DFT results

With DFT (r2SCAN), we obtain for InTe (space group Fm-3m) (+2.4% biaxial strain in the (111) plane) a frequency of the lowest Γ-point optical mode (negative values denote imaginary frequencies) of 71.72 1/cm.
Calculations on In3Al2N5 (space group I-4m2) with DFT (PBEsol) yield a frequency of the lowest Γ-point optical mode (negative values denote imaginary frequencies) of 85.61 1/cm, a κ_l,avg (300 K) of 54.47 W m⁻¹ K⁻¹, a κ_L (⊥ c, 300 K) of 66.67 W m⁻¹ K⁻¹ and an orientation-averaged phonon thermal conductivity at 300 K for isotopically pure material of 54.80 W m⁻¹ K⁻¹.
When Al0.5Ga0.5As (alloy, F-43m) is measured, the thermal conductivity is 11 W/(m K) (alloy). With DFT (r2SCAN), we obtain for GaAlAs2 (space group P21/m) a frequency of the lowest Γ-point optical mode (negative values denote imaginary frequencies) of 54.44 1/cm, a κ_l,avg (300 K) of 32.36 W m⁻¹ K⁻¹ and an orientation-averaged phonon thermal conductivity at 300 K for isotopically pure material of 32.87 W m⁻¹ K⁻¹.
With hybrid DFT (HSE06), we obtain for Hf2GeN (space group P63/mmc) a frequency of the lowest Γ-point optical mode (negative values denote imaginary frequencies) of 64.66 1/cm.
With DFT (r2SCAN), we obtain for EuMoCoP2 (space group I-4m2) (in the unit cell of EuFeCoP2) a frequency of the lowest Γ-point optical mode (negative values denote imaginary frequencies) of 118.3 1/cm.
Calculations on Ca3GaN (space group Pm-3m) with DFT (PBEsol) yield a frequency of the lowest Γ-point optical mode (negative values denote imaginary frequencies) of 106.0 1/cm and an electronic mean free path at T = 300 K of 4.195 nm.
Calculations on Sr2Sn (space group Fm-3m) with DFT (PBEsol) yield a frequency of the lowest Γ-point optical mode (negative values denote imaginary frequencies) of 107.0 1/cm, a κ_l,avg (300 K) of 3.127 W m⁻¹ K⁻¹ and an orientation-averaged phonon thermal conductivity at 300 K for isotopically pure material of 3.178 W m⁻¹ K⁻¹.
Calculations on antimony tritelluride (Sb2Te3) (space group Fdd2) with DFT (PBEsol) (remark: doubtful: it relaxed to a cell whose proportions differ from the given one's by over 8%) yield a frequency of the lowest Γ-point optical mode (negative values denote imaginary frequencies) of 39.77 1/cm.
Calculations on SrCaO2 (space group I41/amd) with PET-OMat-S (machine-learned potential) yield a frequency of the lowest Γ-point optical mode (negative values denote imaginary frequencies) of 139.0 1/cm, a κ_l,avg (300 K) of 5.324 W m⁻¹ K⁻¹, a κ_L (⊥ c, 300 K) of 5.210 W m⁻¹ K⁻¹, a c-axis lattice thermal conductivity at 300 K of 5.550 W m⁻¹ K⁻¹ and an orientation-averaged phonon thermal conductivity at 300 K for isotopically pure material of 5.333 W m⁻¹ K⁻¹.
With GFN1-xTB (tight binding), we obtain for Ga7As5Sb2 (space group I-4m2) a frequency of the lowest Γ-point optical mode (negative values denote imaginary frequencies) of 28.75 1/cm.
Calculations on RhCu7 (space group P4/mmm) with GFN1-xTB (tight binding) yield a frequency of the lowest Γ-point optical mode (negative values denote imaginary frequencies) of 73.85 1/cm.
Calculations on LuNi4Al (space group F-43m) with PET-OMat-S (machine-learned potential) yield a frequency of the lowest Γ-point optical mode (negative values denote imaginary frequencies) of 95.91 1/cm.